Computed values

Sr2EuCu2GaO7 (space group Ima2) was studied in r²SCAN, where its bulk modulus equals 125 GPa.

Dy2MgGe2 (space group P4/mbm) was studied in r²SCAN, where its bulk modulus equals 80 GPa.